{"compound": "ZnNb2C", "space_group": "P63/mmc, No. 194", "method": "DFT-r2SCAN", "ρ × λ (worst axis) [×10⁻¹⁶ Ω m²]": 31.3}
{"compound": "NiC2N4H2", "space_group": "Pnnm, No. 58", "method": "DFT-r2SCAN", "C11 [GPa]": 55.7, "C12 [GPa]": 37.2, "C13 [GPa]": 10.9, "C22 [GPa]": 68.4, "C23 [GPa]": 9.8, "C33 [GPa]": 83.5}
{"compound": "Au9CuMg2", "space_group": "P4/mmm, No. 123", "method": "DFT-r2SCAN", "bulk elastic modulus [GPa]": 135}
{"compound": "SrFeTe2O6", "space_group": "C2/c, No. 15", "method": "r2SCAN+U shifted to the HSE06 gap", "theoretical absorption onset relative to the band gap [eV]": 0.07, "lowest photon energy with direct absorption coefficient α_dir ≥ 10 μm⁻¹ [eV]": 4.58, "direct contribution to the absorption coefficient at 589 nm [per μm]": 0.00, "η_max of an ideal 0.5 μm thick solar cell (direct transitions only) [%]": 4.1}
{"compound": "BaNb2O11P2", "space_group": "R-3m, No. 166", "system": "electrons", "method": "r2SCAN with spin–orbit coupling", "maximum S²σ/τ at 300 K [×10¹⁰ W/(m K² s)]": 32, "maximum S²σ/τ at 600 K [×10¹⁰ W/(m K² s)]": 63, "maximum S²σ/τ at 900 K [×10¹⁰ W/(m K² s)]": 83}
{"compound": "ordered GaSb0.125As0.875", "space_group": "F-43m, No. 216", "system": "oxygen replacing arsenic (O_As), at (x, y, z) = (0.0, 0.25, 0.25), Wyckoff 24g", "method": "r2SCAN with HSE06 band edges", "full width at half maximum of the emission band at 300 K for hole capture at charge 0 [eV]": 0.19}
{"compound": "AcRb2F6", "space_group": "Immm, No. 71", "method": "DFT-r2SCAN", "Rb-site Vzz [×10²¹ V/m²]": -1.73, "ηQ(Rb)": 0.32, "magnitude of the Rb quadrupole coupling constant [MHz]": 5.59, "highest ν_NQR(Rb) [MHz]": 2.84, "Ac-site Vzz [×10²¹ V/m²]": 55.5, "ηQ(Ac)": 0.10}
{"compound": "PSCl", "space_group": "P3m1, No. 156", "method": "r2SCAN+D3(BJ)", "remark": "doubtful", "me* [mₑ]": 0.86}
{"compound": "Mo2C", "space_group": "Pbcn", "method": "DFT-r2SCAN", "electrical resistivity along the a axis at 300 K [μΩ·cm]": 31, "b-axis resistivity at 300 K [μΩ·cm]": 43, "c-axis resistivity at 300 K [μΩ·cm]": 30, "lab value": "resistivity = 71 μΩ cm (orthorhombic), resistivity = 57 μΩ cm (orthorhombic)"}
{"compound": "NbCaO2N", "space_group": "Pmc21, No. 26", "method": "DFT-r2SCAN", "C44 [GPa]": 55.5, "C55 [GPa]": 100, "C66 [GPa]": 95.2}
{"compound": "TiPbO3", "space_group": "P21/m, No. 11", "method": "DFT-r2SCAN", "hole mass along an axis tilted 14° from [10−1] [mₑ]": 1.6, "m*h,b [mₑ]": 3.1, "hole mass along an axis tilted 19° from [101] [mₑ]": 4.1}
{"compound": "ordered Ge0.5Si0.5Se2", "space_group": "I-4, No. 82", "method": "DFT-r2SCAN", "net spin moment [μ_B/atom]": 0.00}